Calculations on Ga2TiSc (space group P4/mmm) with r2SCAN yield an absolute value of eQV_zz/h at the titanium nucleus of 2.06 MHz, a Ti NQR frequency ν_NQR (highest line) of 0.441 MHz, an electric field gradient Vzz at Ga of -9.56 ×10²¹ V/m², an EFG asymmetry parameter η at the Ga site of 0.02, an absolute value of eQV_zz/h at the gallium nucleus of 39.5 MHz and a Ga NQR frequency ν_NQR (highest line) of 19.8 MHz.
With TPSS, we obtain for tetra-auricupride (CuAu) (-0.8% uniaxial strain along [110]) a density of states within about 0.2 eV of the Fermi energy of 0.297 states/eV per atom, an energy relative to the unstrained structure of 0.289 meV/atom and a uniaxial tensile stress (negative in compression) of -0.647 GPa.
Calculations on PtNiSrSi2 (space group I-4m2) with r2SCAN yield an unscreened Drude plasma energy of 5.22 eV, a minimum unscreened plasma energy over polarizations of 5.05 eV, a first (lowest) plasmon energy of 15.43 eV, a Q_LSP (−ε′/ε″) at 633 nm of 0.27, a solar absorptance αs (opaque) of 41 % and a visible light transmittance of a 10 nm film of 47 %.
With r²SCAN+U+rVV10, we obtain for VOCl (vanadium(III) oxide chloride) (space group Pmmn) an antiferromagnetic-to-paramagnetic transition temperature of 33 K, a mean-field critical temperature of 83 K, an asymptotic Curie temperature of -29 K, a width of the magnon spectrum of 27 meV and a fastest spin-wave speed of 11 km/s. Experimentally, it has a Néel temperature of 80 K.
Calculations on NbZr2 (space group C2/m) with r2SCAN yield a shear modulus of elasticity of 33.6 GPa, a Young's modulus E of 91.2 GPa, a Poisson's ratio σ of 0.36, a D_calc of 7.13 g/cm^3, a modulus of hydrostatic compression of 106 GPa and a universal elastic anisotropy index of 0.11.
With r²SCAN+rVV10, we obtain for a-TiO2–Nb2O5–Bi2O3 (81.7 mol% TiO2, 11.2 mol% Nb2O5, 7.1 mol% Bi2O3) (remark: a learned potential made the glass) a Cahill-Pohl minimum thermal conductivity at 300 K of 1.0 W/m-K, a high-temperature minimum thermal conductivity (Cahill model) of 1.2 W/m-K, a longitudinal wave velocity of 5.49 km/s and a transverse sound velocity of 2.91 km/s.
Calculations on Cr2NbV3P6O24 (space group P1) with HSE06 yield a calculated E_gap of 2.21 eV.
Calculations on Au4ZrMg2Ge (space group P4/mmm) with SevenNet-0 (machine-learned potential) yield an average volume per atom of 18.8 Å^3/atom.
Calculations on Al5Ni2Sc (space group I4/mmm) with r2SCAN yield a bare plasma frequency ωpl of 5.25 eV, an RMS Fermi velocity of 6.50 ×10⁵ m/s, a λ × ρ0 of 12.0 ×10⁻¹⁶ Ω m², a smallest intraband plasma frequency of 4.07 eV, a plasma frequency along the direction where it is highest of 5.75 eV and a resistivity–mean free path product along the best axis of 10.1 ×10⁻¹⁶ Ω m².
With r2SCAN, we obtain for BeZnSe2 (space group I-42d) an average volume per atom of 19.8 Å^3/atom.
Calculations on n-type conduction in GaCuGeS4 (space group I-4) with r²SCAN + SOC yield a S (600 K, doping 1e+18 cm⁻³) of -579 uV/K, a S (600 K, doping 1e+19 cm⁻³) of -383 uV/K, a S (600 K, doping 1e+20 cm⁻³) of -201 uV/K and a S (600 K, doping 1e+21 cm⁻³) of -87 uV/K.
With r²SCAN+rVV10 with HSE06 band edges, we obtain for P2/c MgWO4 (110) grown on F-43m BN (110) a valence-band edge of MgWO4 above that of BN of -1.56 eV and a conduction-band edge of MgWO4 above that of BN of -2.54 eV.
With PBEsol, we obtain for Mn2TiSc (space group P4/mmm) a D_calc of 5.878 g/cm^3, an average nearest-neighbor distance of 2.597 Å, a lattice parameter a of 3.038 Å, a c-axis lattice parameter of 6.205 Å and a Mn-site bond length averaged over the 13 nearest neighbours of 2.777 Å.
Calculations on Au2RhMg3Y3 (space group P-62m) with r2SCAN yield an average volume per atom of 22.1 Å^3/atom.
Calculations on MnP-type MoAs (space group Pnma) with r2SCAN yield a nearest-neighbour bond length d(Mo–As) of 2.54 Å.
Calculations on monoclinic Li2ZrO3 (space group C2/c) with r²SCAN shifted to the HSE06 gap yield a n (λ = 589 nm, E nearly ⊥ bc) of 1.92, a refractive index along the b axis at 589 nm of 1.94 and a RI at 589 nm (6° from the c axis) of 1.99.
Calculations on a Si antisite on the P site in chalcopyrite magnesium silicon phosphide with r²SCAN with HSE06 band edges yield a ZPL energy for hole capture by the -1 charge state of 1.24 eV, a reorganisation energy λ for hole capture by a centre of charge -1 of 0.24 eV, a mean energy of the phonons coupled to hole capture by a centre of charge -1 of 40 meV, a lower limit of the Huang-Rhys parameter for hole capture at q = -1 of 6.1, a crossing-point barrier for nonradiative multiphonon hole capture by the center in charge state -1 of 1.02 eV and a photoluminescence peak energy for radiative recombination of a valence-band hole with the defect in charge state -1 of 1.00 eV.
Calculations on InBa3As3 (space group Cmce) with r²SCAN+rVV10 shifted to the HSE06 gap yield a calculated offset of the absorption onset above the band gap of 0.20 eV, a direct absorption edge (α = 10 μm⁻¹) of 1.98 eV, a 589 nm absorption coefficient due to k-conserving transitions of 12 per μm and an ideal solar cell efficiency for a 0.5 μm thick absorber with direct absorption only of 26.3 %.
With r2SCAN, we obtain for In7Te (space group Fm-3m) a bare plasma frequency ωpl of 5.67 eV, an RMS Fermi velocity of 10.2 ×10⁵ m/s and a λ × ρ0 of 16.1 ×10⁻¹⁶ Ω m².
Calculations on Os2NdSi2 (space group I4/mmm) with r2SCAN yield an imaginary part of the dielectric constant due to interband transitions at 3 eV of 9.3 and an imaginary part of the dielectric constant due to interband transitions at 5 eV of 9.8.
With r²SCAN+rVV10, we obtain for Fm-3m GeTe (111) with a P-3m1 HfS2 (0001) overlayer a work of separation of 0.261 J/m^2, a minimum distance across the interface d_min of 2.94 Å and an interface dipole of 0.523 eV.
Calculations on Bi2OS2 (space group P4/nmm) (+1% biaxial strain in the (001) plane) with PET-MAD-S 1.6+D3(BJ) (machine-learned potential) yield a min. optical phonon freq. at Γ (imag. as negative) of 20.46 cm^-1.
With r²SCAN+rVV10, we obtain for P63/mmc Ru(0001) on P-3m1 MgO2H2(0001) a minimum distance across the interface d_min of 2.56 Å and an interface dipole of 1.28 eV.
With r2SCAN, we obtain for NaPr2S2O8F3 (space group C2/c) a conduction-band effective mass at 10° from [10−1] of 3.4 m_0, an effective electron mass in the b direction of 5.7 m_0 and a conduction-band effective mass at 27° from [101] of 5.9 m_0.